Au2O3 (Fdd2), F on O's site, site 8a at 0 0 0.06
functional: HSE06 hybrid DFT
(+/0) level relative to the valence band maximum: 1.52 eV
(+/0) level's depth below the conduction band minimum: 1.00 eV
(0/-) level relative to the valence band maximum: 2.00 eV
(0/-) level's depth below the conduction band minimum: 0.51 eV

CaO5Ti2 (Pbam, no. 55), aluminum at the titanium position (Al_Ti), Wyckoff position 4e at (0, 0, 0.24)
functional: r2SCAN with HSE06 band edges
remark: further charges may be stable
(0/-) level relative to the valence band maximum: 1.10 eV
(0/-) level's depth below the conduction band minimum: 3.19 eV

orthorhombic GaO5ScSr2, strontium antisite on the scandium site (Sr_Sc)
functional: HSE06 hybrid DFT
remark: further charges may be stable
(+/0) level relative to the valence band maximum: 0.09 eV
(+/0) level's depth below the conduction band minimum: 4.41 eV
(0/-) level relative to the valence band maximum: 0.72 eV
(0/-) level's depth below the conduction band minimum: 3.78 eV

FrO8ScSe2 (P-3, no. 147), magnesium at the scandium position (Mg_Sc)
functional: r2SCAN with HSE06 band edges
remark: further charges may be stable
(0/-) level relative to the valence band maximum: 2.02 eV
(0/-) level's depth below the conduction band minimum: 4.20 eV